NaRhSSe in R3m; DFT-LDA; theoretical bandgap energy: 0.50 eV
tetragonal InGaP2 (112) [zincblende (110)] with a tetragonal Si3Ge (112) [diamond structure (110)] overlayer; HSE (remark: not checked against measurements); valence-band edge of the film above that of the substrate: 0.37 eV; conduction-band edge of the film above that of the substrate: -0.59 eV
Ag2PbAuCl6 in P-1, #2; r2SCAN+rVV10; ΔEf: -0.76 eV/atom
CaAg in Cmcm, #63; r²SCAN; a-axis plasma energy: 4.4 eV; ħω_p,b: 4.6 eV; plasma energy along the c axis: 6.0 eV
Pt5ZnSi in P4/mmm, #123, (111)-oriented surface; r²SCAN; E_surf: 1.72 J m-2
SmH3 in P-3c1, electrons; HSE; (PF/τ)_max (300 K): 2.8 ×10¹⁰ W/(m K² s); (PF/τ)_max (600 K): 7.7 ×10¹⁰ W/(m K² s); (PF/τ)_max (900 K): 14 ×10¹⁰ W/(m K² s)
TiNbSn2Sb2 in P4mm, #99; r²SCAN; unscreened plasma energy of the conduction electrons: 2.62 eV; lowest principal unscreened plasma frequency: 1.41 eV; lowest-energy plasmon: 16.64 eV; opaque-surface solar absorptance α_sol: 49 %; VLT (10 nm film): 17 %; width of the hyperbolic frequency range: 0.00 eV
tetragonal BaCu2O2 (100) with a rocksaline MgMoN2 (0001) overlayer; r2SCAN+rVV10; interface separation energy: 2.18 J m-2; shortest distance across the interface: 1.87 Å; interface dipole potential step ΔV: 0.57 eV